Computed values

| compound | symmetry | functional | result |
|---|---|---|---|
| AgLi2AsI6 | R-3 | HSE06 | conventional cell volume (hexagonal axes, Z = 3) 963.0 Å³ |
| ordered Cd0.5Zn0.5Rh | Fm-3m | mBEEF | conventional cell volume (16 atoms) 237.0 Å³; volume per atom 14.81 Å³ |
| C54 TiSi2 | - | AM05 | conventional cell volume (24 atoms) 329.6 Å³ |
| Cr2IrSbO8 | Cmmm | PBEsol | conventional cell volume 248.5 Å³; number of formula units Z 2 |
| Cu3AsSe4 | I-42m | PBEsol | conventional cell volume 336.9 Å³; number of atoms in the cell 16 |
| PbCoSO | Cmcm | PBE | conventional cell volume 286.2 Å³; number of formula units Z 4 |
| BeMg3As2O | P4/mmm | PBEsol | conventional cell volume (Z = 1) 129.4 Å³; volume per atom 18.48 Å³ |
| Sr2Zn2Br (strontium zinc bromide) | P6_3/mmc | r2SCAN+rVV10 | conventional cell volume 287.1 Å³; number of atoms in the cell 10 |
| Nb2C | Pnma | RPBE | conventional cell volume 171.8 Å³; number of formula units Z 4 |
| CaTiS3 | I4/mcm | r2SCAN | conventional cell volume 404.1 Å³; number of formula units Z 4 |
| orthorhombic PdS2 | - | rev-vdW-DF2 | conventional cell volume 226.8 Å³; number of atoms in the cell 12; volume per atom 18.90 Å³ |
| NaHgAs | P63/mmc | PBE | conventional cell volume (6 atoms) 157.6 Å³ |
| Hf2AlGe2 (hafnium aluminum germanide) | C2/m | r2SCAN+SOC | conventional cell volume (10 atoms) 176.3 Å³; volume per atom 17.63 Å³ |
| Sm2MnCo3Si4 (samarium manganese cobalt silicide) | P-4m2 | r2SCAN | conventional cell volume 154.2 Å³; number of atoms in the cell 10; volume per atom 15.42 Å³ |
| zinc-blende ZnSe | F-43m | r2SCAN | conventional cell volume 182.1 Å³; number of formula units Z 4 |
| YRh6H12 (yttrium rhodium hydride) | R-3 | r2SCAN | conventional cell volume (hexagonal axes) 453.7 Å³; number of atoms in the cell 57 |
| RuRhGa2 intermetallic | Fm-3m | r2SCAN | conventional cell volume 215.0 Å³; number of formula units Z 4; volume per atom 13.44 Å³ |
| La2VCrO6 (lanthanum vanadium chromium oxide) | P2_1/c | PBE+U | conventional cell volume (20 atoms) 248.8 Å³; volume per atom 12.44 Å³ |
| HfNb7Mo4 intermetallic | P-3m1 | PBEsol | conventional cell volume 202.6 Å³; number of atoms in the cell 12 |
| Mo2Ag2Cu intermetallic | I4mm | RPBE | conventional cell volume 159.9 Å³; number of formula units Z 2 |
| ZnCdSSe | Pmc2_1 | PBEsol | conventional cell volume 187.6 Å³; number of atoms in the cell 8 |
| YPt3B2 (yttrium platinum boride) | P6/mmm | r2SCAN | conventional cell volume (Z = 1) 84.43 Å³ |
| GaSc2In2N5 | R3m | PBE | conventional cell volume (hexagonal axes, 30 atoms) 353.8 Å³ |
| C3Si5 | Cm | PET-MAD-S 1.6 (machine-learned potential) | conventional cell volume (16 atoms) 197.6 Å³ |